DFT results

According to N12, BeIn5O8 (F-43m) has a conventional cell volume (Z = 4) of 701.0 Å³. At the r²SCAN level, CrMo2N4Ru (P-3m1, trigonal) shows a conventional cell volume of 76.01 Å³ and a number of formula units Z of 1. At the BLYP level, AlRu2W (Fm-3m, cubic) shows a conventional cell volume (Z = 4) of 239.0 Å³. According to r²SCAN, Mg2Zr5O12 (P-1) has a conventional cell volume of 440.0 Å³ and a number of formula units Z of 2. At the r2SCAN+U level, Ca2MnO6Rh (P21/m, monoclinic) shows a conventional cell volume (20 atoms) of 217.2 Å³. At the GGA-PBEsol level, YNiSb (F-43m) shows a conventional cell volume of 246.7 Å³ and a number of formula units Z of 4. According to LDA, rutile niobium dioxide (P42/mnm, tetragonal) has a conventional cell volume (6 atoms) of 70.48 Å³. According to GGA-PBE, HfTiZr2S8 (C2/m) has a conventional cell volume of 546.4 Å³, a number of formula units Z of 2 and a volume per atom of 22.77 Å³. At the r²SCAN level, PtYZn11 (C2/m, monoclinic) shows a conventional cell volume (Z = 2) of 397.3 Å³. At the r²SCAN level, rock-salt zirconium carbide (Fm-3m, cubic) shows a conventional cell volume of 104.6 Å³ and a number of atoms in the cell of 8. According to r²SCAN, GeIn (I-4m2, tetragonal) has a conventional cell volume of 90.51 Å³ and a number of formula units Z of 2. According to GGA-PBEsol, Li2MnF6 (lithium hexafluoromanganate(IV)) (P-3m1, trigonal) has a conventional cell volume (27 atoms) of 275.1 Å³. At the r2SCAN+rVV10 level, BaPb2S3 (Immm, orthorhombic) shows a conventional cell volume (Z = 2) of 339.7 Å³. According to GGA-PBEsol, Ge3SeTe2 (I4/mmm) has a conventional cell volume (12 atoms) of 292.5 Å³. According to PET-OMat-S+D3(BJ) (machine-learned potential), SrThCl6 (R-3) has a conventional cell volume (hexagonal axes) of 750.1 Å³ and a number of formula units Z of 3. At the EAM (force field) level, Ag3Cu (I4/mmm, tetragonal) shows a conventional cell volume of 128.2 Å³ and a number of atoms in the cell of 8. At the HSE06+D3 level, MoO3 (molybdenum(VI) oxide) (P21, monoclinic) shows a conventional cell volume (8 atoms) of 109.0 Å³ and a volume per atom of 13.63 Å³. At the r²SCAN level, LuV2 (P6/mmm, hexagonal) shows a conventional cell volume (3 atoms) of 53.22 Å³ and a volume per atom of 17.74 Å³. According to optB88-vdW, 3R-molybdenum disulphide has a conventional cell volume (hexagonal axes, Z = 3) of 165.1 Å³ and a volume per atom of 18.35 Å³. According to r2SCAN+U+rVV10, F7LiOV2 (P-4c2, tetragonal) has a conventional cell volume (Z = 2) of 262.5 Å³ and a volume per atom of 11.93 Å³. At the r²SCAN level, AlB2Fe2Mn2Rh2 (Cmmm, orthorhombic) shows a conventional cell volume (Z = 2) of 200.3 Å³. At the SevenNet-l3i5 (machine-learned potential) level, Ag4BiCa4Sb3 (Pm, monoclinic) shows a conventional cell volume of 311.2 Å³ and a number of formula units Z of 1. At the GGA-PBE level, La2Rh2Yb (Cmmm, orthorhombic) shows a conventional cell volume of 270.2 Å³, a number of atoms in the cell of 10 and a volume per atom of 27.02 Å³. At the r²SCAN level, MoTiGe2Si2 (F222) shows a conventional cell volume of 350.0 Å³, a number of formula units Z of 4 and a volume per atom of 14.58 Å³.